DFT results

NiNbSe5 (Cmcm, orthorhombic)
functional: r2SCAN+rVV10
energy above the convex hull: 12 meV atom⁻¹
cohesive energy (E_coh): 4.19 eV/atom
electronic density of states at the Fermi level N(EF): 0.22 per eV per atom
Sommerfeld parameter γ from the bare DOS at EF: 3.71 mJ/(mol K²)
ρ: 6.08 g/cm³

Pd2La2Ge (C2/c, monoclinic)
functional: DFT (r2SCAN)
energy above the convex hull: 41 meV atom⁻¹
cohesive energy (E_coh): 4.90 eV/atom
electronic density of states at the Fermi level N(EF): 0.24 per eV per atom
Sommerfeld parameter γ from the bare DOS at EF: 2.85 mJ/(mol K²)
ρ: 8.27 g/cm³